Crystal	Space group	Method	Remark	Result
barium manganese neptunium sulfide Ba2MnNpS6	C2/m	DFT-r2SCAN	-	magnetic moment 6.0 μB per formula unit
intermetallic Fe2Co3Ni	P4mm	r2SCAN+rVV10	another spin order may be lower	magnetic moment 11.55 μB per formula unit
Rb3As2Cl9	P-3m1	r2SCAN+rVV10	-	net magnetic moment 0.00 μB per formula unit
Ca2ScP2F	P-3m1	DFT-r2SCAN	-	magnetic moment per formula unit 0.00 μB
intermetallic ZrAu2	I4/mmm	rVV10	-	net magnetic moment 0.19 μB per formula unit
niobium selenide Nb3Se2	I4/mmm	r2SCAN+rVV10	-	total spin moment 0.00 μB per formula unit
Y2FeAl4Ga2	I4/mmm	DFT (LDA)	another spin order may be lower	net magnetic moment 0.76 μB/formula unit
intermetallic MoFe2	Fd-3m	DFT-r2SCAN	-	magnetic moment per formula unit 5.31 μB
SmBi2O4Br	P4/mmm	DFT-r2SCAN	4f moments left out	total moment μ_tot 0.00 μB per formula unit
barium lead titanium oxide Ba2PbTiO6	Fm-3m	DFT-r2SCAN	-	net moment 0.00 μB/formula unit
LuN	Fm-3m	DFT-HSE06	-	magnetic moment per formula unit 0.00 μB
Cr2Ga7Ge	R-3m	DFT-r2SCAN	the magnetic order is undecided	total spin moment 0.00 μB/formula unit
intermetallic HfV4Ru5	P4/mmm	DFT-r2SCAN	-	total magnetic moment 0.00 μB/formula unit
intermetallic YHfZr7Al3	P2_1/m	DFT-r2SCAN	-	total magnetic moment per formula unit 0.00 Bohr magnetons
Sr15ZnGe16O48	Cm	r2SCANh	-	total magnetic moment 0.00 μB/formula unit
MnFeSnSe3	R3m	r2SCAN+rVV10	the magnetic order is undecided	net moment per formula unit 0.00 μB
Mo5Ge3C	P63/mcm	DFT-r2SCAN	-	magnetic moment 0.00 μB per formula unit
PtNi	R-3m	DFT-PBEsol	-	net magnetic moment 1.01 μB/formula unit
Zr3CN2	I4/mmm	DFT-r2SCAN	-	net magnetic moment 0.00 μB/formula unit
tantalum niobium oxide TaNb3O5	I-4m2	DFT-r2SCAN	-	total spin moment 0.00 μB/formula unit
CuCr2S4	C2/m	DFT-PBEsol	not the ground state	magnetic moment per formula unit 2.00 μB
intermetallic MgZr2Nb5	P4/mmm	DFT-r2SCAN	-	magnetic moment per formula unit 0.00 μB
lanthanum iron gallium carbide La2FeGaC	P4/mmm	optB86b-vdW	another spin order may be lower	magnetic moment 0.51 μB/formula unit
CrTa6C3S6	C2/m	DFT-r2SCAN	-	magnetic moment 0.00 μB/formula unit